crystal; space group; system; method; remark; net magnetic moment μ [μ_B/atom]; measured
Na3In2CrO6; C2/m; -; r2SCAN+U; -; 0.00; -
Ba4Bi3HgO12; R-3c; -; r2SCAN+rVV10; -; 0.00; -
K3MnCr2S6; C2/m; -; r2SCAN; -; 0.83; -
BiCuP2S6; R-3; -; r2SCAN+rVV10; -; 0.00; -
CoPt2Pd2; I4mm; on the lattice of CoPt2Ni2; PBEsol; -; 0.48; -
MnS2; P-3m1; +2.4% (0001) biaxial strain; HSE06; -; 1.00; -
Fe3Rh12Cu; P4/mmm; -; r2SCAN; -; 0.00; -
Cr2AuB2; I-4m2; -; r2SCAN; -; 0.00; -
Y2MoNbSi2; P-4m2; -; r2SCAN+D3(BJ)-ATM; -; 0.21; -
TiV2Co9; P-3m1; -; r2SCAN; -; 0.54; -
MnAl2O4 spinel; Fd-3m; -; revTPSS; in its own antiferromagnetic order; 0.00; -
ScTi3Fe8; R3m; -; r2SCAN; -; 1.12; -
Fe3Ga; Immm; +1% uniaxial strain along [010]; PBEsol+SOC; -; 1.73; -
Y2Sc2ZrP3; P4/nmm; -; r2SCAN+rVV10; -; 0.00; -
GaCr2V2S8; Imm2; -; r2SCAN; -; 0.69; -
MnRhZrO5; P2_1/c; -; r2SCAN+U; the magnetic order is undecided; 0.50; -
Fe2PdNi; I4/mmm; (100) surface, slab thickness = 3.6 Å; rMS-RPBEl; -; 1.84; -
Fe2SiO3Se; Pbam; -; r2SCAN+rVV10; -; 0.00; -
Cu2HgSn2O4; P-3m1; -; r2SCAN+rVV10; -; 0.00; -
Co; Fm-3m; -3% strain along the [001] axis, no transverse cell relaxation; MGGAC; -; 1.79; unstrained Co (fcc, Fm-3m): saturation moment per atom 1.7 μB (approximate value)
WRuOs6; P-6m2; -; r2SCAN; -; 0.00; -
Ni5LiP; P4/mmm; +4.5% strain along the [110] axis, no transverse cell relaxation; HSE06; doubtful: the cell isn't fully relaxed; 0.16; -
Na2NiPoO6; P-31c; -; r2SCAN+U; -; 0.00; -
AgCuGeF6; P-31c; -; r2SCAN; -; 0.00; -